| formula | symmetry | method | vibrational entropy (50 K) [J/(mol K)] | vibrational entropy (100 K) [J/(mol K)] | vibrational entropy (200 K) [J/(mol K)] | vibrational entropy (298 K) [J/(mol K)] | vibrational entropy (600 K) [J/(mol K)] | vibrational entropy (1000 K) [J/(mol K)] | experiment |
|---|---|---|---|---|---|---|---|---|---|
| 4H-ZnSe | P63mc | r²SCAN | 9.6 | 26.6 | 54.2 | 72.6 | 106.4 | 131.6 | ZnSe (F-43m): standard entropy 16.8 cal/(mol K) (298 K) |
| Sr3NF3 | Pm-3m, #221 | r²SCAN | 18.9 | 67.9 | 154.7 | 215.6 | 332.5 | 420.0 | - |
| Ni2ScSi3 | I4/mmm, #139 | r²SCAN | 5.4 | 31.2 | 91.8 | 139.8 | 236.4 | 311.4 | - |
| Ga5Rb8H15 | Fd-3, #203 | r²SCAN | 179 | 367 | 610 | 787 | 1159 | 1476 | - |